r2SCAN meta-GGA run on La4OS4Cl2 (Cmc21) finished: V_zz(O) = 1.23 ×10²¹ V/m², O-site field-gradient asymmetry parameter = 0.20, absolute value of eQV_zz/h at the oxygen nucleus = 0.764 MHz, highest ν_NQR(O) = 0.227 MHz, V_zz(Cl) = -2.04 ×10²¹ V/m², Cl-site field-gradient asymmetry parameter = 0.25
r2SCAN meta-GGA run on BeSnAsP (I2_12_12_1) finished: highest polar LO phonon frequency = 560 cm⁻¹
r²SCAN+rVV10 run on C22H24Cl4Cu2N6S2 (P-1) finished: E_hull = 264 meV per atom, atomization energy per atom = 4.67 eV atom⁻¹, crystal density = 1.78 g cm⁻³
r²SCAN+rVV10 run on Mg2Cd2Te3Se (C2) finished: m_e* at 24° from the ab-plane normal = 0.17 m0, m_e* along b = 0.17 m0, effective mass m_n* for electrons 24° away from the a axis = 0.18 m0